Calculated properties

formula	symmetry	theory	remark	magnetic moment [μB per formula unit]
Al1 Fe1 O6 Sr2	Fm-3m	r2SCAN+U	-	0.00
Fe3 Ga1 Si2	P6/mmm	optPBE-vdW	other calculations of this phase find no net moment	4.04
CrPdAgAu	Pmmm	LDA	another spin order may be lower	4.17
Fe4PdNi7	Cmmm	PBEsol	another spin order may be lower	14.91
As1 Cl1 F6	P1	r2SCAN+D4	-	0.00
Zr2AlGe2	P4/mbm	r2SCAN	-	0.00
groutite (manganese(III) oxide hydroxide)	-	r2SCAN	-	0.00
Al1 Bi3 Lu2	P6_3/mcm	r2SCAN	-	0.00
Bi2O3 (bismuth sesquioxide)	P-42_1c	r2SCAN	-	0.00
Ge1 Mn2	P-62m	SCAN+rVV10	-	6.08
weberite-type Y3TaO7	C222_1	r2SCANh	-	0.00
Co1 Ni3 Rh2 Ti2	Fmmm	LDA	another spin order may be lower	1.06
Al8 Mg8 N8 O7 Se1	P1	HSE06	-	0.00
S1 Sb1 Sc1	P2_1/m	r2SCAN	-	0.00
O5 Rh1 Ti1 Y1	C2/c	r2SCAN	-	0.00
Th7Rh3	P63mc	rev-vdW-DF2	-	0.00
LiGaNb2Se4Cl3	R3	optB86b-vdW	-	0.00
Fe3 Mn1 Sc2	P6_3/mmc	r2SCAN	-	0.00
Cu2 Ni1 O4 Sn1	P2/m	r2SCAN+U	-	0.00
delafossite CuScO2	R-3m	PBEsol	other calculations of this phase find no net moment	1.13
Cd3 O11 Ta6	P-3m1	r2SCAN+rVV10	-	0.00
In1 Rh1 Ti6	Pm-3	PBE	-	0.00
monoclinic rubidium tantalate	C2/m	HSE06	-	0.00
FeRhO3	R-3	r2SCAN+U	-	0.00
YSF (yttrium sulfofluoride)	R-3m	PBE	-	0.00
monoclinic sodium manganese(III) oxide	-	r2SCAN+U	-	0.00
In2S3	R-3c	HSEsol	-	0.00
CrCl2	C2/m	r2SCAN+U+rVV10	-	0.00
Ga1 In1 Te4 Zn1	I-4	HSE06	-	0.00
Ni2 S4 Si1	P4/nmm	r2SCAN+rVV10	-	0.00
Li1 Na1 O7 Si3	Pca2_1	r2SCAN	-	0.00
Na1 Pt2 Y1	Fm-3m	r2SCAN	-	0.00